DFT results

formula; symmetry; case; functional; remark; result
Al2YSi2; P-3m1; -; DFT-r2SCAN; -; "ε2^inter(3 eV) 18; ε2^inter(5 eV) 12"
Mg4KPAs2; P4/mmm; -; DFT-PBEsol; doubtful; CBM effective mass 0.39 m_0
CdCu2Sr2O2Se2; I4/mmm; -; DFT-PBEsol; -; ΔHf -1.32 eV per atom
Ru2Ta4N; Fd-3m; -; DFT-r2SCAN; -; "N(EF) with SOC 0.28 per eV per atom; cohesive energy Ec including the spin-orbit interaction 7.38 eV per atom"
AlB2-type CrB2; -; j: 0.53, double counting: fixed, bands: r2scan, kelvin: 600; r2SCAN+DMFT at 600 K with J = 0.53 eV and a fixed double counting; -; magnetic-ion character at the poorer band edge in DMFT, set to 0 if gapless or if a wide band determines the gap 0.00 %
PbSnCu8Pt6; P-1; (001)-plane biaxial strain: -0.5%; DFT-HSE06; -; calculated E_gap 0.00 eV
(N2H6)Br2·2H2O; P21/c; -; r2SCAN+rVV10 shifted to the HSE06 gap; -; "index of refraction at 589 nm along a principal axis tilted 46° from a 1.67; index of refraction along b at a wavelength of 589 nm 1.70; principal refractive index at 589 nm (axis inclined 21° to c) 1.72"
ZnHgS2; Pmn21; F incorporated on the S sublattice (F(S)), site 2a: 0 0.11 0.61; DFT-HSE06; -; "trap level Et − Ev (-/+) 1.38 eV; trap depth Ec − Et (-/+) 0.12 eV"
Zn2Ir4TiHf; P4/mmm; -; DFT-r2SCAN; metallic, and in good metals electrons carry most of the heat; "bulk-to-shear modulus ratio 2.20; longitudinal sound velocity 4.92 km/s; shear-wave speed cs 2.62 km/s; average sound speed v_avg 2.92 km/s; Debye temperature 355 K; κL,min 0.94 W/m·K"
Pt3CoFe2; P2/m; -; EAM (force field); -; lowest Γ-point phonon frequency excluding acoustic modes (imaginary reported as negative) 59.36 1/cm
ZnRuNbHf; I4/mmm; -; MACE-MPA-0 (machine-learned potential); "doubtful: it relaxed to a cell whose proportions differ from the given one's by over 8%; without LO-TO splitting"; highest optical phonon frequency at Γ 200 1/cm
SrPtSbO6; P312; at 300 K; DFT-r2SCAN; -; "median speed of the phonons responsible for heat conduction along the easiest heat-flow direction 1.9 km/s; τ_median of heat carriers along the axis of largest κ 12 ps"
NaCsSeF6; P312; -; PET-MAD-S 1.6+D3(BJ) (machine-learned potential); without LO-TO splitting; highest optical phonon frequency at Γ 498 1/cm
InLaNa2F8; Pmmm; -; DFT-r2SCAN; -; ΔHf -3.41 eV per atom
Fm-3m Cu(100) on Fm-3m ScS(100); -; -; r2SCAN+rVV10; -; "separation work 1.63 J m-2; minimum interfacial distance 2.40 Å; ΔΦ (Cu relative to ScS) 1.86 eV"
C18H14Br4; P-1; -; r2SCAN+rVV10; -; ΔHf 0.08 eV per atom